First-principles data

TaNbVMo intermetallic [F-43m, cubic]
functional: DFT (r2SCAN)
energy above hull: 69 meV/atom
cohesive energy: 6.25 eV/atom
states at Fermi level: 0.90 per eV per atom
unenhanced Sommerfeld coefficient: 8.48 mJ/(mol K²)
density: 10.6 g/cm³
formation energy with spin-orbit coupling: -0.082 eV/atom

cesium potassium copper fluoride (CsK2Cu2F7) [I4/mmm, tetragonal]
functional: DFT (r2SCAN)
energy above hull: 58 meV/atom
cohesive energy: 3.79 eV/atom
states at Fermi level: 0.16 per eV per atom
unenhanced Sommerfeld coefficient: 4.6 mJ/(mol K²)
density: 4.31 g/cm³

LiPrSn2 intermetallic [Cmcm, orthorhombic]
functional: DFT (r2SCAN)
remark: 4f levels left out
energy above hull: 19 meV/atom
states at Fermi level: 0.26 per eV per atom
unenhanced Sommerfeld coefficient: 2.48 mJ/(mol K²)
density: 6.50 g/cm³
formation energy with spin-orbit coupling: -0.657 eV/atom

ZrNi6Al6 intermetallic [Immm, orthorhombic]
functional: DFT (r2SCAN)
energy above hull: 68 meV/atom
cohesive energy: 4.85 eV/atom
states at Fermi level: 0.48 per eV per atom
unenhanced Sommerfeld coefficient: 14.6 mJ/(mol K²)
density: 5.97 g/cm³

Co13Pt3 intermetallic [P-6m2, hexagonal]
functional: DFT (r2SCAN)
energy above hull: 40 meV/atom
cohesive energy: 4.95 eV/atom
states at Fermi level: 0.82 per eV per atom
unenhanced Sommerfeld coefficient: 31.0 mJ/(mol K²)
density: 11.95 g/cm³
formation energy with spin-orbit coupling: -0.046 eV/atom

Sr4Au3In intermetallic [Pmm2, orthorhombic]
functional: DFT (r2SCAN)
energy above hull: 41 meV/atom
cohesive energy: 3.20 eV/atom
states at Fermi level: 0.62 per eV per atom
unenhanced Sommerfeld coefficient: 11.76 mJ/(mol K²)
density: 7.09 g/cm³
formation energy with spin-orbit coupling: -0.718 eV/atom

Ta6Mo5Ir [Immm]
functional: DFT (r2SCAN)
energy above hull: 0.0 meV/atom
cohesive energy: 7.25 eV/atom
states at Fermi level: 0.50 per eV per atom
unenhanced Sommerfeld coefficient: 14.0 mJ/(mol K²)
density: 14.73 g/cm³
formation energy with spin-orbit coupling: -0.347 eV/atom

Sc2Mg2CuAgAu2 [P-4m2, tetragonal]
functional: DFT (r2SCAN)
energy above hull: 16 meV/atom
cohesive energy: 3.65 eV/atom
states at Fermi level: 0.52 per eV per atom
unenhanced Sommerfeld coefficient: 9.84 mJ/(mol K²)
density: 8.18 g/cm³
formation energy with spin-orbit coupling: -0.538 eV/atom

ordered Y3SiSe1.5S0.5 [C2/m, monoclinic]
functional: DFT (r2SCAN)
energy above hull: 18 meV/atom
cohesive energy: 5.48 eV/atom
states at Fermi level: 0.29 per eV per atom
unenhanced Sommerfeld coefficient: 4.08 mJ/(mol K²)
density: 4.93 g/cm³

hafnium tin nitride (Hf5Sn3N) [P6_3/mcm, hexagonal]
functional: DFT (r2SCAN)
energy above hull: 0.0 meV/atom
cohesive energy: 5.93 eV/atom
states at Fermi level: 0.40 per eV per atom
unenhanced Sommerfeld coefficient: 8.55 mJ/(mol K²)
density: 12.2 g/cm³
formation energy with spin-orbit coupling: -0.780 eV/atom

MgAg8In2 [C2/m]
functional: DFT (r2SCAN)
energy above hull: 12 meV/atom
cohesive energy: 2.75 eV/atom
states at Fermi level: 0.26 per eV per atom
unenhanced Sommerfeld coefficient: 6.7 mJ/(mol K²)
density: 9.25 g/cm³

Cu7Ag intermetallic [Cmmm, orthorhombic]
functional: DFT (r2SCAN)
energy above hull: 57 meV/atom
cohesive energy: 3.71 eV/atom
states at Fermi level: 0.30 per eV per atom
unenhanced Sommerfeld coefficient: 5.76 mJ/(mol K²)
density: 9.40 g/cm³